Calculated properties

1. tetragonal Sn3SeTe2 (I4/mmm), uniaxial [001] strain of +1.5%: PBEsol strain energy 2.583 meV/atom, longitudinal stress in uniaxial tension (+) or compression (−) 1.820 GPa
2. orthorhombic AlYN2 (Pmc2_1): r2SCAN formation enthalpy -1.56 eV/atom
3. tetragonal ZnPt3Mg4 (I4/mmm): r2SCAN minimum Mg–Pt interatomic distance 2.71 Å, minimum Mg–Zn interatomic distance 2.79 Å
4. monoclinic C10H15N3O4 (Pc): r2SCAN+rVV10 m* of holes at 4° from the a-axis 2.6 m_0, effective mass of holes at 4° to the ab-plane normal 3.9 m_0
5. SrZrPd2 (P4/mmm): MN12-SX (remark: doubtful) mean carrier speed at the Fermi energy 5.010 10⁵ m/s
6. trigonal TiInS2 (P3m1): r2SCAN+rVV10 plasma frequency ω_p 4.35 eV, root-mean-square Fermi velocity 5.32 ×10⁵ m/s, ρ_0 × λ 15.4 ×10⁻¹⁶ Ω m², minimum plasma frequency 1.88 eV, maximum plasma energy ħω_p 5.16 eV, ρλ along the most favorable axis 11.2 ×10⁻¹⁶ Ω m²
7. monoclinic Cd4Pd2CaSrSi2 (C2): r2SCAN+SOC N(E) within ~0.2 eV of E_F 0.473 states/eV per atom
8. monoclinic AgNiS2O8 (C2/m): r2SCAN+U minimum S–O interatomic distance 1.45 Å, minimum Ni–O interatomic distance 2.01 Å, minimum Ag–O interatomic distance 2.12 Å
9. tetragonal Bi4Ba10O3 (I4/mmm): r2SCAN+rVV10 formation enthalpy -1.74 eV/atom
10. monoclinic SrAuSe2O6 (C2/c): r2SCAN shifted to the HSE06 gap RI at 589 nm (vibration direction 23° from a) 1.80, n(589 nm) at 25° from c 2.00, refractive index at 589 nm for light polarized along b 2.53
11. cubic cobalt disilicide (111) deposited on tetragonal Ta3B2(100): r2SCAN+rVV10 work of separation per unit area 4.75 J m-2, shortest nearest-neighbor distance across the interface 2.01 Å, Φ(CoSi2) − Φ(Ta3B2) 1.64 eV
12. CsCl-type PuTe: r2SCAN+rVV10 reflectance dip wavelength 670 nm, reflectance at the dip minimum 27 %
13. NiPt2 (I4/mmm): r2SCAN with spin–orbit coupling Ni orbital moment for magnetization along [110] 0.000 μB
14. monoclinic C3H4Cl2CuN2S (P2_1/c): r2SCAN+rVV10 shifted to the HSE06 gap zero-frequency electronic refractive index 1.86, optical dielectric constant 3.44, 589 nm refractive index 1.90, static electronic birefringence 0.173, birefringence at 589 nm 0.184, Abbe value 26
15. BaY2Ag3 (P4/mmm): r2SCAN phonon-limited in-plane resistivity ρ_ab at room temperature 22.74 μΩ·cm, c-axis electron-phonon resistivity at room temperature 71.51 μΩ·cm, λ 0.407, electron mean free path at room temperature 5.392 nm
16. monoclinic SnTi3O8 (P2), T = 300 K: r2SCAN lattice thermal conductivity along the a axis 8.1 W/m-K, lattice thermal conductivity along the b axis 5.6 W/m-K, κ_L along c 9.5 W/m-K